DFT results

At the DFT-r2SCAN level, NiSnO3 (R3c) (remark: not the ground state) shows a lattice parameter along the a axis of 5.218 Å, a lattice parameter c of 13.97 Å, a volumetric mass density of 6.818 g/cm³ and a mean NN distance of 2.034 Å.